First-principles data

Calculations on monoclinic BaV3O8 [P2_1/m, monoclinic] (300 K) with r2SCAN+U yield a cubic-to-harmonic force ratio in percent at classical thermal displacements of 15. With DFT-r2SCAN, we obtain for orthorhombic La2TiO5 [Pnma, orthorhombic] (300 K) a cubic-to-harmonic force ratio in percent at classical thermal displacements of 14, a 100 × τ_4ph⁻¹/τ_total⁻¹ for heat-carrying modes of 13 and a percentage contribution of tunneling to thermal conductivity of 20. With DFT-r2SCAN, we obtain for orthorhombic SrGeS2 [Pmc2_1, orthorhombic] (300 K) a cubic-to-harmonic force ratio in percent at classical thermal displacements of 20, a 100 × τ_4ph⁻¹/τ_total⁻¹ for heat-carrying modes of 6 and a percentage contribution of tunneling to thermal conductivity of 6. With DFT-r2SCAN, we obtain for trigonal SrRu2O6 [P-31m, trigonal] (600 K) a cubic-to-harmonic force ratio in percent at classical thermal displacements of 23, a 100 × τ_4ph⁻¹/τ_total⁻¹ for heat-carrying modes of 12 and a percentage contribution of tunneling to thermal conductivity of 11. With r2SCAN+rVV10, we obtain for monoclinic TaOBr2Cl [C2/m, monoclinic] (600 K) a cubic-to-harmonic force ratio in percent at classical thermal displacements of 24, a 100 × τ_4ph⁻¹/τ_total⁻¹ for heat-carrying modes of 25 and a percentage contribution of tunneling to thermal conductivity of 11. With r2SCAN+U, we obtain for GaCrTeO6 [P42nm] (at 300 K) a cubic-to-harmonic force ratio in percent at classical thermal displacements of 12, a 100 × τ_4ph⁻¹/τ_total⁻¹ for heat-carrying modes of 3 and a percentage contribution of tunneling to thermal conductivity of 1. With DFT-r2SCAN, we obtain for tetragonal MgZrNi2Sb2 [I-42d, tetragonal] (600 K) a cubic-to-harmonic force ratio in percent at classical thermal displacements of 19, a 100 × τ_4ph⁻¹/τ_total⁻¹ for heat-carrying modes of 7 and a percentage contribution of tunneling to thermal conductivity of 7. Calculations on Sr2TeSe [R-3m] (at 300 K) with r2SCAN+rVV10 yield a cubic-to-harmonic force ratio in percent at classical thermal displacements of 19, a 100 × τ_4ph⁻¹/τ_total⁻¹ for heat-carrying modes of 15 and a percentage contribution of tunneling to thermal conductivity of 1. Calculations on rhombohedral Ba3LaIrO6 [R-3c, rhombohedral] (600 K) with DFT-r2SCAN yield a cubic-to-harmonic force ratio in percent at classical thermal displacements of 24, a 100 × τ_4ph⁻¹/τ_total⁻¹ for heat-carrying modes of 8 and a percentage contribution of tunneling to thermal conductivity of 21. With DFT-r2SCAN, we obtain for trigonal SrCd2P2 [P-3m1, trigonal] (300 K) a cubic-to-harmonic force ratio in percent at classical thermal displacements of 22, a 100 × τ_4ph⁻¹/τ_total⁻¹ for heat-carrying modes of 13 and a percentage contribution of tunneling to thermal conductivity of 2. With DFT-r2SCAN, we obtain for ZnAl2SiO6 [C2/c] (at 600 K) a cubic-to-harmonic force ratio in percent at classical thermal displacements of 20, a 100 × τ_4ph⁻¹/τ_total⁻¹ for heat-carrying modes of 35 and a percentage contribution of tunneling to thermal conductivity of 26. Calculations on W2O3(PO4)2 [Pnma] (at 300 K) with DFT-r2SCAN yield a cubic-to-harmonic force ratio in percent at classical thermal displacements of 13, a 100 × τ_4ph⁻¹/τ_total⁻¹ for heat-carrying modes of 20 and a percentage contribution of tunneling to thermal conductivity of 15. With DFT-r2SCAN, we obtain for monoclinic ordered CdSiAs0.5P1.5 [C2, monoclinic] (300 K) a cubic-to-harmonic force ratio in percent at classical thermal displacements of 17, a 100 × τ_4ph⁻¹/τ_total⁻¹ for heat-carrying modes of 9 and a percentage contribution of tunneling to thermal conductivity of 1. Calculations on BaRuTeO6 [P312] (at 300 K) with DFT-r2SCAN yield a cubic-to-harmonic force ratio in percent at classical thermal displacements of 15, a 100 × τ_4ph⁻¹/τ_total⁻¹ for heat-carrying modes of 6 and a percentage contribution of tunneling to thermal conductivity of 4. Calculations on monoclinic BaP3 [C2/m, monoclinic] (600 K) with DFT-r2SCAN yield a cubic-to-harmonic force ratio in percent at classical thermal displacements of 26, a 100 × τ_4ph⁻¹/τ_total⁻¹ for heat-carrying modes of 14 and a percentage contribution of tunneling to thermal conductivity of 8. Calculations on trigonal BaMnPtO6 [P312, trigonal] (600 K) with DFT-r2SCAN yield a cubic-to-harmonic force ratio in percent at classical thermal displacements of 21, a 100 × τ_4ph⁻¹/τ_total⁻¹ for heat-carrying modes of 14 and a percentage contribution of tunneling to thermal conductivity of 10. With DFT-r2SCAN, we obtain for monoclinic ordered Hg0.5Cd0.5O [C2/m, monoclinic] (300 K) a cubic-to-harmonic force ratio in percent at classical thermal displacements of 19, a 100 × τ_4ph⁻¹/τ_total⁻¹ for heat-carrying modes of 8 and a percentage contribution of tunneling to thermal conductivity of 1. Calculations on BiCrTiO6 [P42nm] (at 300 K) with r2SCAN+U yield a cubic-to-harmonic force ratio in percent at classical thermal displacements of 14, a 100 × τ_4ph⁻¹/τ_total⁻¹ for heat-carrying modes of 4 and a percentage contribution of tunneling to thermal conductivity of 4. Calculations on cubic ordered Sr0.25Ca0.75F2 [Pm-3m, cubic] (600 K) with DFT-r2SCAN yield a cubic-to-harmonic force ratio in percent at classical thermal displacements of 28, a 100 × τ_4ph⁻¹/τ_total⁻¹ for heat-carrying modes of 17 and a percentage contribution of tunneling to thermal conductivity of 25. Calculations on rhombohedral Sr3AgBiO6 [R-3c, rhombohedral] (300 K) with DFT-r2SCAN yield a cubic-to-harmonic force ratio in percent at classical thermal displacements of 18, a 100 × τ_4ph⁻¹/τ_total⁻¹ for heat-carrying modes of 20 and a percentage contribution of tunneling to thermal conductivity of 27. Calculations on monoclinic Y4N2S3 [C2/m, monoclinic] (600 K) with DFT-r2SCAN yield a cubic-to-harmonic force ratio in percent at classical thermal displacements of 20, a 100 × τ_4ph⁻¹/τ_total⁻¹ for heat-carrying modes of 11 and a percentage contribution of tunneling to thermal conductivity of 5. Calculations on monoclinic ordered AgInTe1.5Se0.5 [C2, monoclinic] (300 K) with r2SCAN+rVV10 yield a cubic-to-harmonic force ratio in percent at classical thermal displacements of 24, a 100 × τ_4ph⁻¹/τ_total⁻¹ for heat-carrying modes of 30 and a percentage contribution of tunneling to thermal conductivity of 9. With DFT-r2SCAN, we obtain for trigonal Th2PON [P3m1, trigonal] (300 K) a cubic-to-harmonic force ratio in percent at classical thermal displacements of 12, a 100 × τ_4ph⁻¹/τ_total⁻¹ for heat-carrying modes of 4 and a percentage contribution of tunneling to thermal conductivity of 1. Calculations on monoclinic YMoN3 [C2/c, monoclinic] (600 K) with DFT-r2SCAN yield a cubic-to-harmonic force ratio in percent at classical thermal displacements of 18, a 100 × τ_4ph⁻¹/τ_total⁻¹ for heat-carrying modes of 10 and a percentage contribution of tunneling to thermal conductivity of 18. With DFT-r2SCAN, we obtain for monoclinic AgScV2O7 [C2, monoclinic] (300 K) a cubic-to-harmonic force ratio in percent at classical thermal displacements of 16, a 100 × τ_4ph⁻¹/τ_total⁻¹ for heat-carrying modes of 23 and a percentage contribution of tunneling to thermal conductivity of 33. Calculations on rhombohedral MnSc2ZrS6 [R3, rhombohedral] (300 K) with DFT-r2SCAN yield a cubic-to-harmonic force ratio in percent at classical thermal displacements of 19, a 100 × τ_4ph⁻¹/τ_total⁻¹ for heat-carrying modes of 6 and a percentage contribution of tunneling to thermal conductivity of 11. With DFT-r2SCAN, we obtain for La2B4O9 [P-1] (at 600 K) a cubic-to-harmonic force ratio in percent at classical thermal displacements of 16, a 100 × τ_4ph⁻¹/τ_total⁻¹ for heat-carrying modes of 8 and a percentage contribution of tunneling to thermal conductivity of 20. With DFT-r2SCAN, we obtain for monoclinic MgTiSiO5 [Cc, monoclinic] (300 K) a cubic-to-harmonic force ratio in percent at classical thermal displacements of 14, a 100 × τ_4ph⁻¹/τ_total⁻¹ for heat-carrying modes of 9 and a percentage contribution of tunneling to thermal conductivity of 21. Calculations on Rb2WS4 [Pnma] (at 300 K) with r2SCAN+rVV10 yield a cubic-to-harmonic force ratio in percent at classical thermal displacements of 18, a 100 × τ_4ph⁻¹/τ_total⁻¹ for heat-carrying modes of 23 and a percentage contribution of tunneling to thermal conductivity of 31. Calculations on tetragonal aluminum monoxycarbide [I-42d, tetragonal] (300 K) with DFT-r2SCAN yield a cubic-to-harmonic force ratio in percent at classical thermal displacements of 13, a 100 × τ_4ph⁻¹/τ_total⁻¹ for heat-carrying modes of 6 and a percentage contribution of tunneling to thermal conductivity of 2. With r2SCAN+U, we obtain for LiCoF4 [P21/c] (at 300 K) a cubic-to-harmonic force ratio in percent at classical thermal displacements of 21, a 100 × τ_4ph⁻¹/τ_total⁻¹ for heat-carrying modes of 13 and a percentage contribution of tunneling to thermal conductivity of 14. Calculations on hexagonal cadmium(II) oxide [P6_3mc, hexagonal] (300 K) with DFT-r2SCAN yield a cubic-to-harmonic force ratio in percent at classical thermal displacements of 25, a 100 × τ_4ph⁻¹/τ_total⁻¹ for heat-carrying modes of 19 and a percentage contribution of tunneling to thermal conductivity of 2.